Computed values

- In3LaCa5 (No. 193): r2SCAN meta-GGA energy of formation -0.44 eV per atom
- AlAg3La2 (No. 8): r2SCAN meta-GGA volume 24.2 Å³ per atom
- CuAgO2 (No. 5): r²SCAN+U net moment 0.00 μB per atom
- ScMnCl5 (C2/c), spins 90° spiral: r2SCAN meta-GGA largest spin moment on one atom 4.273 μB, energy relative to the parallel start -0.895 meV per Mn atom
- Ba(PF6)2 (P1): r²SCAN+rVV10 shear modulus 9.0 GPa, Young's modulus 23.6 GPa, Poisson ratio 0.31, density 3.58 g/cm³, hydrostatic bulk modulus 20.0 GPa, universal anisotropy index 0.79
- Hg2MgS3 (No. 36), H interstitial defect (H_i), at the chemical potential limit most favorable to the defect: r²SCAN+rVV10 with HSE06 band edges formation energy with Fermi level at valence band top (charge +1) -0.13 eV, formation energy with Fermi level at valence band top (charge 0) 1.61 eV, formation energy with Fermi level at valence band top (charge -1) 3.93 eV
- BaLaN4 (C2): r2SCAN meta-GGA interband ε2 (0.5 eV) 30, interband ε2 (0.75 eV) 16, interband ε2 (1 eV) 5.6, interband ε2 (1.25 eV) 2.9, interband ε2 (1.5 eV) 1.4, interband ε2 (2 eV) 0.77
- Ti0.52Si0.3La0.18O1.91 glass: r²SCAN with HSE06's shift (remark: a learned potential made the glass) calculated Tauc gap 4.326 eV, refractive index at 633 nm 2.046
- CdHgSe2 (No. 156): HSE06 + spin-orbit coupling hole mass in the heaviest direction 1.5 m_e, hole density of states mass 0.67 m_e, effective density of valence states at 300 K 1.4e+19 per cm³
- CdMg3Y4 (No. 123): r2SCAN meta-GGA energy above hull 2 meV/atom, cohesive energy 3.02 eV/atom, density 4.11 g/cm³
- β-gallium oxide, He interstitial migration, neutral charge state: RPA+ on r²SCAN's orbitals (remark: this method missed its lab check) migration barrier (along [0 1 0]) 0.61 eV
- TiScBa2S6 (No. 166): r2SCAN meta-GGA mean Bader basin volume (Ba) 27.0 Å³, mean Bader basin volume (Sc) 9.5 Å³, mean Bader basin volume (Ti) 8.6 Å³, mean Bader basin volume (S) 27.9 Å³